Calculated properties

We ran mBEEF on AlTaNi2 in P4/mmm and found that its formation energy from the elements is -0.5 eV atom⁻¹.